crystal & space group & functional & effective density of valence states at 300 K [per cm³] & distance to the next valence band of its spin [eV] & distance to the valence top of the other spin [eV] \\
\hline
Co$_6$OF$_{11}$ & Amm2 & r²SCAN+U & 3.5e+20 & 0.12 & 0.15 \\
K3IrO4 & I4/mmm & r2SCAN meta-GGA & 5.3e+20 & 0.00 & 0.87 \\